Computed values

| Compound | Symmetry | Theory | Result |
|---|---|---|---|
| Mo₃WTe₄SSe₃ | Pm, no. 6 | rev-vdW-DF2 | unit cell volume 276.3 Å³; number of formula units Z 1 |
| Cd₂Ag₄SiGeS₈ | Pm, no. 6 | PBEsol | conventional cell volume 350.2 Å³; number of formula units Z 1 |
| PdAgAu₄ | C2/m, no. 12 | r2SCAN | unit cell volume (12 atoms) 204.4 Å³ |
| orthorhombic FeGdO₃ | - | PBE | cell volume (20 atoms) 233.8 Å³ |
| KRb₂NF₆ | Fm-3m, no. 225 | r2SCAN+rVV10 | volume of the unit cell 619.7 Å³; number of formula units Z 4 |
| PbCaPBr | Pmm2, no. 25 | LAK | conventional cell volume (Z = 1) 157.0 Å³; volume per atom 39.26 Å³ |
| Ga₂ScLuO₆ | P-3, no. 147 | r2SCAN | volume of the conventional unit cell 342.8 Å³; number of formula units Z 3 |
| gamma-Li₃PS₄ | - | r2SCAN | unit cell volume 314.7 Å³; number of formula units Z 2 |